Calculated properties

| Compound | Space group | Functional | Result |
|---|---|---|---|
| In3GaN4 | Pm | DFT-PBEsol | volume of the unit cell 115.1 Å³; number of formula units Z 1 |
| BaAlSbS4 | P2_1/m | r²SCAN+rVV10 | volume of the unit cell (14 atoms) 374.9 Å³ |
| face-centered cubic iridium | - | DFT-PBE | volume of the unit cell 58.06 Å³; number of atoms in the cell 4 |
| GdCdBi2 | P6/mmm | PBE+U | volume of the unit cell (24 atoms) 736.3 Å³ |
| Fr2RbScF6 | Fm-3m | DFT (r2SCAN) | volume of the unit cell 842.0 Å³; number of atoms in the cell 40; volume per atom 21.05 Å³ |
| Ti3SnB | Pm-3m | r²SCAN+rVV10 | volume of the unit cell (5 atoms) 79.10 Å³; volume per atom 15.82 Å³ |
| Ga3Se2S | P3m1 | PBEsol+D3(BJ) | volume of the unit cell (Z = 2) 266.9 Å³ |
| KYZr2O6 | P4/mmm | DFT (r2SCAN) | volume of the unit cell 137.5 Å³; number of formula units Z 1 |
| W2ZnC | R-3m | DFT-PBEsol | volume of the unit cell (hexagonal axes) 154.2 Å³; number of atoms in the cell 12 |
| LaFBrI | R3m | DFT (LDA) | volume of the unit cell (hexagonal axes) 325.6 Å³; number of atoms in the cell 12; volume per atom 27.13 Å³ |
| PdCu | C2/m | r²SCAN+D3(BJ) | volume of the unit cell (8 atoms) 103.9 Å³ |
| WAu5 | P-62m | PET-OMat-S (machine-learned potential) | volume of the unit cell 104.6 Å³; number of atoms in the cell 6; volume per atom 17.43 Å³ |
| Ba2CePaP4 | P2/m | r²SCAN+rVV10 | volume of the unit cell 228.5 Å³; number of atoms in the cell 8 |
| SrYPd2Bi3 | Pmm2 | DFT (r2SCAN) | volume of the unit cell 388.1 Å³; number of formula units Z 2 |
| InPSe2S2 | C2 | HSE06+D3 | volume of the unit cell 297.1 Å³; number of formula units Z 2 |
| NaMnZnAs2 | I-4m2 | DFT (r2SCAN) | volume of the unit cell (Z = 2) 210.8 Å³ |
| RbAlMo2O8 | C2/m | DFT-PBEsol | volume of the unit cell 424.3 Å³; number of formula units Z 2; volume per atom 17.68 Å³ |
| In2GeSe4 | C2/m | r²SCAN+rVV10 | volume of the unit cell 348.5 Å³; number of formula units Z 2; volume per atom 24.89 Å³ |
| Fe4CoIn2 | R-3m | DFT (LDA) | volume of the unit cell (hexagonal axes, 21 atoms) 268.9 Å³; volume per atom 12.81 Å³ |
| LaPdSb | F-43m | DFT-PBEsol | volume of the unit cell 307.0 Å³; number of atoms in the cell 12 |
| TiNiGa | P-62m | DFT-PBEsol | volume of the unit cell 121.0 Å³; number of formula units Z 3 |
| B2 IrAl | Pm-3m | DFT-PBEsol | volume of the unit cell (Z = 1) 26.71 Å³ |
| LaBC | I4mm | DFT-PBEsol | volume of the unit cell 107.7 Å³; number of formula units Z 2; volume per atom 17.95 Å³ |
| Li36Ni9Ge2O31 | C2 | r²SCAN+U | volume of the unit cell (Z = 2) 1409 Å³; volume per atom 9.030 Å³ |
| BaGeO(TeO3)2 | C2 | r²SCAN+rVV10 | volume of the unit cell (Z = 4) 629.2 Å³ |
| beta-sodium disulfide | - | DFT-PBEsol | volume of the unit cell (8 atoms) 172.6 Å³; volume per atom 21.58 Å³ |
| RuPdGaAl | Pmmm | DFT (r2SCAN) | volume of the unit cell (4 atoms) 54.68 Å³ |
| cesium hexachloroselenate (Cs2SeCl6) | Fm-3m | DFT-PBE | volume of the unit cell (Z = 4) 1212 Å³; volume per atom 33.66 Å³ |
| silver antimony sulfide (AgSbS2) | Pnma | DFT-PBEsol | volume of the unit cell (16 atoms) 361.9 Å³ |
| InGaAlN3 | Cc | PET-OMAD-S (machine-learned potential) | volume of the unit cell (24 atoms) 294.1 Å³ |
| SnZnO2 | P4mm | DFT (LDA) | volume of the unit cell (Z = 1) 64.45 Å³ |
| Li4Bi3SbSe8 | P3m1 | r²SCAN+rVV10 | volume of the unit cell (Z = 1) 414.7 Å³ |